Computed values

r2SCANh predicts that barium disulfide [C2/c] has a volume of the unit cell (Z = 4) of 357.1 Å³.